When CuAlSnSe4 in Imma is calculated with EV93, the calculated band gap is 0.33 eV. Experimentally, CuAlSnSe4 (tetragonal) has a band gap of 1.9 eV.
We ran hybrid DFT (HSE06) on Hg3ZnS4 in P-43m and found that its calculated band gap is 1.04 eV.
We ran hybrid DFT (HSE06) on Cs2CdS2 in Ibam (-1.6% biaxial strain in the (010) plane) and found that its calculated band gap is 3.38 eV.
We ran hybrid DFT (HSE06) on ZrAu6Zn in C2/m and found that its calculated band gap is 0.00 eV.